First-principles data

crystal & space group & case & theory & heat of formation [eV atom⁻¹] & measured \\
\hline
BaC & C2/m, no. 12 & spin-unpolarized & r²SCAN & -0.08 & - \\
Mn3Si2O10 & Pnnm & - & r2SCAN+U & -2.27 & - \\
HfSi$_{4}$C$_{4}$Sn & Cm, no. 8 & - & GGA-PBEsol & 0.16 & - \\
Ir$_{2}$Ti$_{2}$Pr & I4/mmm, no. 139 & - & r²SCAN & -0.87 & - \\
Al4NP2As & Pmm2 & - & vdW-DF2 & -0.87 & - \\
MgCr2O4 & Cmcm & - & RPBE & -1.98 & MgCr2O4 (Fd-3m): formation enthalpy -418.54 kcal/mol, or -2.5928 eV/atom (298 K) \\
Mg2NbN3 & Cmcm & - & r²SCAN & -1.07 & - \\
C$_{14}$H$_{14}$CuN$_{2}$O$_{6}$ & P$\bar{1}$, no. 2 & - & r2SCAN+rVV10 & -0.34 & - \\